Task: estimate the r2SCAN result for Zn$_{6}$AgIr (space group Pmm2).
Answer: interband ε2 (0.5 eV) 65, interband ε2 (0.75 eV) 47, interband ε2 (1 eV) 37, interband ε2 (1.25 eV) 27, interband ε2 (1.5 eV) 25 and interband ε2 (2 eV) 16

Task: estimate the r2SCAN result for Mg2In8Al (space group P4/mmm).
Answer: interband ε2 (3 eV) 5.3 and interband ε2 (5 eV) 1.1

Q: What does r2SCAN give for LaHfNbN3 (space group P21/m)?
A: The interband ε2 (0.5 eV) is 34, the interband ε2 (0.75 eV) is 18, the interband ε2 (1 eV) is 13, the interband ε2 (1.25 eV) is 9.7, the interband ε2 (1.5 eV) is 10 and the interband ε2 (2 eV) is 9.8.

Task: estimate the r2SCAN result for Al$_{7}$Au$_{4}$La$_{3}$ (space group C2/m).
Answer: interband ε2 (3 eV) 11 and interband ε2 (5 eV) 8.7

Q: What does r2SCAN give for Ca3IrAl3Si2 (space group P-62m)?
A: The interband ε2 (0.5 eV) is 10, the interband ε2 (0.75 eV) is 12, the interband ε2 (1 eV) is 16, the interband ε2 (1.25 eV) is 19, the interband ε2 (1.5 eV) is 20 and the interband ε2 (2 eV) is 18.

Task: estimate the r2SCAN result for inverse Heusler NiFe$_{2}$Si.
Answer: interband ε2 (3 eV) 14 and interband ε2 (5 eV) 7.8

Q: What does r2SCAN give for NiZnGe (space group F-43m)?
A: The interband ε2 (0.5 eV) is 25, the interband ε2 (0.75 eV) is 28, the interband ε2 (1 eV) is 11, the interband ε2 (1.25 eV) is 5.7, the interband ε2 (1.5 eV) is 3.6 and the interband ε2 (2 eV) is 7.9.

Task: estimate the r2SCAN result for CrCo$_{2}$Si Heusler alloy.
Answer: interband ε2 (3 eV) 28 and interband ε2 (5 eV) 9.2

Task: estimate the r2SCAN result for CuAgAu4 (space group Cmmm).
Answer: interband ε2 (3 eV) 6.3 and interband ε2 (5 eV) 4.6

Q: What does r2SCAN give for NbV4W (space group F-43m)?
A: The interband ε2 (3 eV) is 20 and the interband ε2 (5 eV) is 19.

Q: What does r2SCAN give for Sn$_{2}$AuPd$_{2}$ (space group P$\bar{3}$m1)?
A: The interband ε2 (3 eV) is 8.1 and the interband ε2 (5 eV) is 6.0.

Task: estimate the r2SCAN result for Sn$_{3}$Pd$_{3}$Mg$_{2}$ (space group P6$_{3}$/mcm).
Answer: interband ε2 (3 eV) 9.7 and interband ε2 (5 eV) 5.6

Task: estimate the r2SCAN result for CuAg2Au (space group P4mm).
Answer: interband ε2 (3 eV) 5.2 and interband ε2 (5 eV) 4.3

Q: What does r2SCAN give for Al$_{6}$RuNi$_{5}$ (space group Cmmm)?
A: The interband ε2 (3 eV) is 9.6 and the interband ε2 (5 eV) is 11.